{"compound": "CuHf2O5", "space_group": "P-1", "method": "r2SCAN meta-GGA", "conventional cell volume (Z = 10) [Å³]": 895.2}